Calculated properties

With PBEsol, we obtain for a neutral scandium self-interstitial in tetragonal Sc8InS4 in I4/m (calculated in a cell of 26 atoms) a density of states within about 0.4 eV of the Fermi level of 0.792 states/eV per atom.

Calculations on Bi2NiRhO6 in P21/c with r²SCAN+U yield a resistivity times mean free path along worst axis of 85.4 ×10⁻¹⁶ Ω m² and a spin polarisation of current of 99 %.